Simulation summary

Task: estimate the r2SCAN result for type-II clathrate Si (Fd-3m).
Answer: highest LO frequency of the IR-active modes 477 cm⁻¹
When Si (diamond, Fd-3m) is measured, the zone-centre LO phonon is 15.53 THz.